Within r2SCAN, delta-tripotassium hexafluoroaluminate is found to have a total magnetic moment per formula unit of 0.00 Bohr magnetons.